formula; symmetry; method; result
CsTlAu2Br6; I-4m2; HSEsol; unit cell volume (Z = 2) 652.2 Å³
Sr2TiRuO6; I4/m; MACE-MPA-0 (machine-learned potential); volume of the unit cell (20 atoms) 249.4 Å³